First-principles data

- monoclinic titanium nickel palladium antimonide (Ti3Ni2Pd2Sb4) (space group Pm): HSE06 calculated band-gap energy 0.0 eV
- monoclinic C4H14CoN2O6P2 (space group C2/c): HSE06 calculated band-gap energy 5.3 eV
- monoclinic rubidium copper gold sulfide (Rb2CuAuS2) (space group C2/m): HSE06 calculated band-gap energy 2.3 eV
- tetragonal Sc-Rh-Au compound ScRhAu2 (space group I-4m2): HSE06 calculated band-gap energy 0.0 eV
- tetragonal Ti-V-Rh compound Ti2V2Rh (space group I4/mmm): r²SCAN calculated band-gap energy 0.0 eV
- rhombohedral cobalt rhodium fluoride (CoRhF6) (space group R-3), (11-20) surface, thickness t = 5.0 Å: HSE06 calculated band-gap energy 2.4 eV
- monoclinic cesium gold chloride (Cs6AuCl5) (space group C2/m): HSE06 calculated band-gap energy 4.5 eV
- Pb2MgSTeSe (space group Cm): r²SCANh calculated band-gap energy 1.2 eV
- tetragonal yttrium manganese silicide (YMn2Si2) (space group I4/mmm), using the ScMn2Si2 cell parameters: HSE06 calculated band-gap energy 0.0 eV
- CuY2ScN (space group P4/mmm): HSE06 calculated band-gap energy 0.0 eV
- tetragonal thorium scandium iron carbide (ThScFe2C2) (space group P-4m2): r²SCAN calculated band-gap energy 0.0 eV
- Ta4NbSn2 (space group R-3m): r²SCAN calculated band-gap energy 0.0 eV
- FeAu2F8 (space group P21/c): HSE06 calculated band-gap energy 0.0 eV
- orthorhombic CaZrO3, under uniaxial strain of -0.8% in the [010] direction: LDA (VWN) calculated band-gap energy 3.9 eV
- Ta8Sn (space group I4/mmm), (110) surface, 13.9 Å film: HSE06 calculated band-gap energy 0.0 eV
- VO2F (space group Imma), on the lattice of TaO2F: HSE06 calculated band-gap energy 1.1 eV
- orthorhombic C6H6O7 (space group P212121), external pressure of 0.5 GPa: HSE06+D3(BJ) calculated band-gap energy 6.3 eV
- tetragonal Mg-Mn-Ni compound MgMnNi2 (space group P4/mmm): r²SCAN calculated band-gap energy 0.0 eV
- tetragonal sodium thallium cadmium fluoride (NaTlCdF6) (space group P42nm): HSE06 calculated band-gap energy 4.6 eV
- triclinic AgBiCu15Ga8Al7Te32 (space group P1): HSEsol calculated band-gap energy 1.2 eV
- orthorhombic magnesium silver fluoride (Mg2AgF5) (space group Cmcm), ε_biax = +2% in the (001) plane, all other strains zero: HSE06 calculated band-gap energy 4.4 eV
- O3-NiO2: rVV10 calculated band-gap energy 0.8 eV
- trigonal Mg-Pt-Au compound Mg6Pt2Au (space group P-3m1): r²SCAN calculated band-gap energy 0.0 eV
- orthorhombic rubidium silver vanadium selenide (Rb2AgVSe4) (space group Ibam): HSE06 calculated band-gap energy 1.6 eV